DFT results

[r2SCAN] SrSc₄Pd₅ (space group No. 123): bulk modulus = 96 GPa
[r2SCAN] YPt₃As (space group No. 107): bulk modulus = 168 GPa
[r2SCAN] Y₂MoO₄(SeO₃)₂ (space group No. 2): bulk modulus = 82 GPa
[r2SCAN+rVV10] Ba₂TiS₄ (space group No. 62): bulk modulus = 39 GPa